Simulation summary

Within HSE06, LaPdBr (P3̄m1) is found to have a theoretical band gap of 0.99 eV.
the Fe₂BP₃O₁₂(101̄2) surface (P6₃/m) (top layer O, then a half-occupied layer of O, a half-occupied layer of O, a half-occupied layer of O, P, P, Fe and 2 O, from the bulk band edges) was studied in HSE06, where its surface ionization energy equals 10.75 eV.
Within r2SCAN, the Sc₂AuZn(110) surface (P4/mmm) (top layer AuZn, then 2 Sc) is found to have a work function of 4.31 eV.
Within r2SCAN+U, spiroffite (Mn₂Te₃O₈) is found to have a mean on site force constant (Mn) of 139 N/m, a mean on site force constant (Te) of 439 N/m and a mean on site force constant (O) of 200 N/m.
Within HSE06, SnGeSi₆ (Pmm2) (at 4 GPa) is found to have a theoretical band gap of 0.69 eV.
RaGd2CoO5 (Immm) was studied in r2SCAN+U, where its energy above hull equals 0.0 meV/atom, its density equals 8.63 g/cm³ and its formation energy with spin-orbit coupling equals -3.032 eV/atom.
C22H14O (P-1) was studied in HSE06, where its theoretical least direct gap equals 3.29 eV and its theoretical band gap with spin-orbit coupling equals 3.22 eV.
Within r2SCAN, AuScGeS₃ (Cmcm) is found to have a field gradient Vzz (Sc) of 2.83 ×10²¹ V/m², a field gradient's asymmetry (Sc) of 0.18, a quadrupole coupling size (Sc) of 15.0 MHz, a highest NQR line (Sc) of 3.21 MHz, a field gradient Vzz (Ge) of 8.30 ×10²¹ V/m² and a field gradient's asymmetry (Ge) of 0.42.
Ba₂PN₃ (Cmcm) was studied in HSE06, where its theoretical band gap equals 2.61 eV.
Within r2SCAN+rVV10, C3H9Cl4SSb (C2/c) is found to have an elastic constant (C46) of -0.9 GPa.
Within PBEsol, Hf₂ScN (P6₃/mmc) is found to have a density of states within about 0.2 eV of the Fermi level of 1.034 states/eV per atom, a shear modulus (Hill average) of 76.42 GPa, a Young's modulus (Hill average) of 190.8 GPa, an elastic constant C11 of 257.6 GPa, an elastic constant C12 of 77.06 GPa and an elastic constant C13 of 57.48 GPa.
Within r2SCAN+rVV10 shifted to the HSE06 gap, Sr6PtP2N (P21/c) is found to have a theoretical onset above band gap of 0.12 eV, an onset of direct absorption at 10 per μm of 0.98 eV, a direct absorption at 589 nm of 19 per μm and an efficiency of an ideal solar cell 0.5 μm thick by direct absorption of 6.8 %.
cubic Hf3N4 (I-43d) was studied in r2SCAN (remark: signs depend on the cell's orientation), where its second-harmonic coefficient (d14) equals 5.51 pm/V.
Y(OH)Se (P2₁/m) was studied in r2SCAN, where its bulk over shear modulus equals 2.26, its longitudinal sound speed equals 4.81 km/s, its transverse sound speed equals 2.54 km/s, its mean sound speed equals 2.84 km/s, its Debye temperature equals 330 K and its minimum lattice thermal conductivity equals 0.84 W/(m K).
Within r2SCAN, Gd₂Zr₂O₇ (gadolinium zirconate) (Cc) is found to have a volume of 13.3 Å³ per atom.
Within HSE06 with spin–orbit coupling, conduction-band electrons in CdO (cadmium(II) oxide) (P6₃mc) is found to have a Seebeck coefficient at 900 K (doping 1e+18 per cm³) of -408 μV/K, a Seebeck coefficient at 900 K (doping 1e+19 per cm³) of -222 μV/K and a Seebeck coefficient at 900 K (doping 1e+20 per cm³) of -84 μV/K.
BaRh₈Ga₆Bi₂ (P4/nmm) was studied in r2SCAN, where its energy of formation equals -0.66 eV per atom.
trigonal SnSe₂(0001) on top of rhombohedral KErS₂(0001) was studied in r2SCAN+rVV10, where its work of separation equals 0.43 J/m², its shortest distance across equals 3.48 Å and its interface dipole equals 3.51 eV.
PdAu (Pmma) was studied in r2SCAN, where its shear modulus equals 39.1 GPa, its Young's modulus equals 109 GPa, its Poisson ratio equals 0.39, its density equals 15.5 g/cm³, its hydrostatic bulk modulus equals 166 GPa and its universal anisotropy index equals 1.1.
Within Boltzmann equation in r2SCAN, CaIn2O4 (Fd-3m) is found to have a share of the lattice thermal conductivity that is tunnelling between modes at 300 K by the Boltzmann equation in r2SCAN of 3.94 %, a ratio of the best direction's lattice thermal conductivity to the worst's at 300 K by the Boltzmann equation in r2SCAN of 1.00, a lattice thermal conductivity in its worst direction at 300 K by the Boltzmann equation in r2SCAN of 14.71 W/(m K), a mean width of the phonons, as a share of their frequency, at 300 K by the Boltzmann equation in r2SCAN of 1.55 % and a mean lattice thermal conductivity at 300 K by the Boltzmann equation in r2SCAN of 14.71 W/(m K).
HfPdAl (P6̄2c) was studied in r2SCAN, where its states at the Fermi level equals 0.41 per eV per atom.
Ga₂AlN₃ (P3m1) (+3% uniaxial strain along [0001]) was studied in r2SCAN, where its energy relative to the unstrained cell equals 11.95 meV/atom and its uniaxial stress, positive in tension equals 11.69 GPa.
Within r2SCAN, Sc₂RhAl₈ (P4/mmm) is found to have an interband ε2 (3 eV) of 16 and an interband ε2 (5 eV) of 11.
Within r2SCAN+rVV10, CdH₂I₂ (I4/mcm) is found to have an energy of formation of -0.41 eV per atom.
Sr2Pt (R-3m) was studied in optB86b-vdW, where its barrier to sliding equals 2.88 meV/Å² and its barrier to sliding, at the harder gap if there are two equals 2.88 meV/Å².
Within r2SCAN, Na₂Ni₃Se₄ (Fmmm) is found to have a mean Bader charge (Na) of 0.87 e, a mean Bader charge (Ni) of 0.27 e and a mean Bader charge (Se) of -0.64 e.
Within r2SCAN, NaPaTiO₅ (C2/c) is found to have an electrons per atom (filled shells, Pa 6d) of 1.6, a band centre from the valence band top (filled shells, Pa 6d) of -2.73 eV, an electrons per atom (filled shells, Pa 5f) of 1.5, a band centre from the valence band top (filled shells, Pa 5f) of -1.55 eV, an electrons per atom (filled shells, Ti 3d) of 2.0 and a band centre from the valence band top (filled shells, Ti 3d) of -2.34 eV.
SnPt₂O₆ (C2/m) was studied in rev-vdW-DF2, where its energy of formation equals -0.96 eV per atom.
Within MACE-MPA-0 (machine-learned potential), TiHfCN (I4̄m2) is found to have a lowest optical phonon at the zone centre (negative if imaginary) of 162.1 cm⁻¹.
Within HISS+SOC, Au4Pb (I4/m) (remark: doubtful: it relaxed to a cell whose proportions differ from the given one's by over 8%) is found to have a density of states within about 0.2 eV of the Fermi level of 0.255 states/eV per atom.
Within r2SCAN+rVV10, Cs2Cd3I8 (Cm) is found to have an energy of formation of -1.04 eV per atom.
a film of cubic AcH₂(110) on orthorhombic MgTe₂O₅(001) was studied in r2SCAN+rVV10 with HSE06 band edges (remark: this method failed a lab check: a barrier's change between two metals on one substrate), where its electron barrier equals 1.59 eV and its hole barrier equals 1.68 eV.